DFT (r2SCAN) gives orthorhombic CoFeB (Fmmm) an interband ε2 (0.5 eV) of 53, an interband ε2 (0.75 eV) of 50, an interband ε2 (1 eV) of 41, an interband ε2 (1.25 eV) of 34, an interband ε2 (1.5 eV) of 30 and an interband ε2 (2 eV) of 20.
DFT (r2SCAN) gives Ca6PtAg (Amm2) an interband ε2 (3 eV) of 2.6 and an interband ε2 (5 eV) of 3.2.
DFT (r2SCAN) predicts that Ni3Ga2Al (P4/mmm) has an interband ε2 (0.5 eV) of 8.5, an interband ε2 (0.75 eV) of 2.7, an interband ε2 (1 eV) of 2.0, an interband ε2 (1.25 eV) of 3.8, an interband ε2 (1.5 eV) of 4.6 and an interband ε2 (2 eV) of 7.7.
DFT (r2SCAN) predicts that monoclinic ScAuCaSe3 (P21/m) has an interband ε2 (0.5 eV) of 1.8, an interband ε2 (0.75 eV) of 1.2, an interband ε2 (1 eV) of 1.9, an interband ε2 (1.25 eV) of 3.3, an interband ε2 (1.5 eV) of 2.8 and an interband ε2 (2 eV) of 4.1.
DFT (r2SCAN) predicts that monoclinic Ga2AuMg2 (C2/m) has an interband ε2 (3 eV) of 14 and an interband ε2 (5 eV) of 3.2.
DFT (r2SCAN) gives monoclinic Al3Ir2Ba2 (C2/m) an interband ε2 (3 eV) of 9.7 and an interband ε2 (5 eV) of 5.4.
DFT (r2SCAN) gives orthorhombic CoTaSi (Pnma) an interband ε2 (0.5 eV) of 32, an interband ε2 (0.75 eV) of 28, an interband ε2 (1 eV) of 32, an interband ε2 (1.25 eV) of 40, an interband ε2 (1.5 eV) of 36 and an interband ε2 (2 eV) of 24.
DFT (r2SCAN) gives orthorhombic In2Ag9Ca3 (Immm) an interband ε2 (0.5 eV) of 124, an interband ε2 (0.75 eV) of 83, an interband ε2 (1 eV) of 44, an interband ε2 (1.25 eV) of 27, an interband ε2 (1.5 eV) of 17 and an interband ε2 (2 eV) of 9.3.
DFT (r2SCAN) gives BaMg4In2 (P42/mnm) an interband ε2 (3 eV) of 8.0 and an interband ε2 (5 eV) of 2.8.
DFT (r2SCAN) predicts that La3Pt2P4 (C2/m) has an interband ε2 (3 eV) of 12 and an interband ε2 (5 eV) of 7.6.
DFT (r2SCAN) predicts that tetragonal Au3Cu4 (I4/mmm) has an interband ε2 (0.5 eV) of 60, an interband ε2 (0.75 eV) of 22, an interband ε2 (1 eV) of 16, an interband ε2 (1.25 eV) of 8.0, an interband ε2 (1.5 eV) of 4.8 and an interband ε2 (2 eV) of 7.0.
DFT (r2SCAN) predicts that monoclinic IrMo2Ti8 (C2/m) has an interband ε2 (3 eV) of 19 and an interband ε2 (5 eV) of 10.
DFT (r2SCAN) gives rhombohedral BiMg2N (R-3m) an interband ε2 (3 eV) of 8.9 and an interband ε2 (5 eV) of 8.8.
DFT (r2SCAN) predicts that orthorhombic RhNb4C2 (Cmcm) has an interband ε2 (3 eV) of 17 and an interband ε2 (5 eV) of 12.
DFT (r2SCAN) gives cubic AlMoHf2 (Fm-3m) an interband ε2 (0.5 eV) of 23, an interband ε2 (0.75 eV) of 15, an interband ε2 (1 eV) of 17, an interband ε2 (1.25 eV) of 44, an interband ε2 (1.5 eV) of 42 and an interband ε2 (2 eV) of 18.
DFT (r2SCAN) gives trigonal Zn2RuZr3 (P-3m1) an interband ε2 (0.5 eV) of 59, an interband ε2 (0.75 eV) of 48, an interband ε2 (1 eV) of 43, an interband ε2 (1.25 eV) of 36, an interband ε2 (1.5 eV) of 34 and an interband ε2 (2 eV) of 23.
DFT (r2SCAN) gives hexagonal BaTiS3 (P63/mmc) an interband ε2 (0.5 eV) of 11, an interband ε2 (0.75 eV) of 14, an interband ε2 (1 eV) of 3.7, an interband ε2 (1.25 eV) of 1.8, an interband ε2 (1.5 eV) of 1.8 and an interband ε2 (2 eV) of 8.0.
r2SCAN+rVV10 gives monoclinic CuTeSe2 (Cm) an interband ε2 (3 eV) of 7.9 and an interband ε2 (5 eV) of 5.1.
DFT (r2SCAN) predicts that monoclinic Sc6GeAs3P2 (C2/m) has an interband ε2 (3 eV) of 12 and an interband ε2 (5 eV) of 8.6.
DFT (r2SCAN) predicts that hexagonal In5Sr5Si (P-6m2) has an interband ε2 (3 eV) of 10 and an interband ε2 (5 eV) of 4.9.
DFT (r2SCAN) predicts that tetragonal Pt4IrRh5 (P4/mmm) has an interband ε2 (3 eV) of 14 and an interband ε2 (5 eV) of 4.1.
DFT (r2SCAN) predicts that orthorhombic ZnZr6C4 (Cmcm) has an interband ε2 (0.5 eV) of 53, an interband ε2 (0.75 eV) of 35, an interband ε2 (1 eV) of 24, an interband ε2 (1.25 eV) of 18, an interband ε2 (1.5 eV) of 15 and an interband ε2 (2 eV) of 14.
DFT (r2SCAN) predicts that tetragonal Pd14TiMg (P4/mmm) has an interband ε2 (3 eV) of 12 and an interband ε2 (5 eV) of 5.6.
DFT (r2SCAN) gives orthorhombic ZnScY2 (Imm2) an interband ε2 (0.5 eV) of 68, an interband ε2 (0.75 eV) of 48, an interband ε2 (1 eV) of 31, an interband ε2 (1.25 eV) of 20, an interband ε2 (1.5 eV) of 18 and an interband ε2 (2 eV) of 16.
DFT (r2SCAN) gives tetragonal ZnNi2Sc2 (P4/mbm) an interband ε2 (0.5 eV) of 118, an interband ε2 (0.75 eV) of 49, an interband ε2 (1 eV) of 38, an interband ε2 (1.25 eV) of 32, an interband ε2 (1.5 eV) of 27 and an interband ε2 (2 eV) of 17.
DFT (r2SCAN) predicts that tetragonal AgScLa2O (P4/mmm) has an interband ε2 (0.5 eV) of 27, an interband ε2 (0.75 eV) of 25, an interband ε2 (1 eV) of 28, an interband ε2 (1.25 eV) of 22, an interband ε2 (1.5 eV) of 19 and an interband ε2 (2 eV) of 20.
DFT (r2SCAN) predicts that MgPdPt3 (P21/m) has an interband ε2 (3 eV) of 14 and an interband ε2 (5 eV) of 5.2.
DFT (r2SCAN) gives orthorhombic RhZrGe2 (Pbam) an interband ε2 (0.5 eV) of 67, an interband ε2 (0.75 eV) of 38, an interband ε2 (1 eV) of 34, an interband ε2 (1.25 eV) of 26, an interband ε2 (1.5 eV) of 18 and an interband ε2 (2 eV) of 19.
DFT (r2SCAN) gives hexagonal Sn2Pt3Sr (P6/mmm) an interband ε2 (0.5 eV) of 35, an interband ε2 (0.75 eV) of 39, an interband ε2 (1 eV) of 25, an interband ε2 (1.25 eV) of 25, an interband ε2 (1.5 eV) of 15 and an interband ε2 (2 eV) of 12.
DFT (r2SCAN) predicts that SrZnGa3 (I4mm) has an interband ε2 (3 eV) of 22 and an interband ε2 (5 eV) of 5.2.
DFT (r2SCAN) gives hexagonal CoFeSi (P-62m) an interband ε2 (0.5 eV) of 30, an interband ε2 (0.75 eV) of 34, an interband ε2 (1 eV) of 45, an interband ε2 (1.25 eV) of 47, an interband ε2 (1.5 eV) of 34 and an interband ε2 (2 eV) of 22.
DFT (r2SCAN) gives CaPd (Pnma) an interband ε2 (3 eV) of 6.7 and an interband ε2 (5 eV) of 4.5.